crystal & symmetry & system & method & electronic band gap used (HSE06 hybrid functional, spin-orbit effects included) [eV] \\
\hline
Zn$_4$SeS$_3$ & I$\bar{4}$2m, no. 121 & temperature: 900, bands: hse06, carriers: electrons, doping: 19 & r2SCAN's bands fitted to HSE06's (with spin-orbit coupling) & 3.03 \\